* Ca4OF6 (space group P42/nmc): r²SCAN cell volume V 316.6 Å³, number of formula units Z 2
* tetragonal Ag3 Co3 Y1 (space group P4/nmm): r²SCAN conventional cell volume (70 atoms) 1139 Å³
* cubic Co1 H1 Ni7 (space group F$\bar{4}$3m): r²SCAN unit cell volume 346.3 Å³, number of formula units Z 4
* orthorhombic Mo1 S4 Sn1 (space group Pmma): GGA-PBEsol (remark: doubtful: the cell's symmetry or starting geometry may have kept it from a lower structure) cell volume 231.6 Å³, number of formula units Z 2, volume per atom 19.30 Å³
* C4I2F6Te (space group C2/c): SevenNet-0+D3(BJ) (machine-learned potential) unit-cell volume 1064 Å³, number of atoms in the cell 52
* Ti5Pd (space group P4/mmm): r²SCAN unit cell volume (6 atoms) 100.2 Å³, volume per atom 16.70 Å³
* cubic Ga3 Li1 (space group Pm$\bar{3}$m): PET-OMAD-S (machine-learned potential) conventional cell volume 63.45 Å³, number of atoms in the cell 4
* cubic Ac4 As3 (space group I$\bar{4}$3d): r²SCAN+rVV10 conventional cell volume (Z = 4) 878.6 Å³, volume per atom 31.38 Å³
* monoclinic K6 Nb1 O16 Ta1 (space group C2): GGA-PBE volume of the unit cell 769.3 Å³, number of formula units Z 2, volume per atom 16.03 Å³
* monoclinic Ni7 Ta2 (space group C2/m): r²SCAN unit cell volume 212.4 Å³, number of formula units Z 2
* Zr5SiN8 (space group R-3m): GGA-PBEsol volume of the unit cell (hexagonal axes) 526.7 Å³, number of atoms in the cell 42
* Sc2AgAuAl2 (space group P3): r²SCAN unit-cell volume (18 atoms) 332.4 Å³
* tetragonal Ga1 Hf2 Sb3 (space group P$\bar{4}$m2): PET-MAD-S 1.6 (machine-learned potential) cell volume 133.5 Å³, number of formula units Z 1
* hexagonal Ca1 Co2 (space group P6$_{3}$/mmc): GGA-PBE cell volume 188.8 Å³, number of formula units Z 4, volume per atom 15.73 Å³
* hexagonal Hf3 N8 Si3 (space group P$\bar{6}$): MACE-MPA-0 (machine-learned potential) unit cell volume 187.9 Å³, number of formula units Z 1
* trigonal ordered Cd$_{0.5}$Zn$_{0.5}$S (space group P3m1): PET-MAD-S 1.6 (machine-learned potential) volume of the unit cell (4 atoms) 89.50 Å³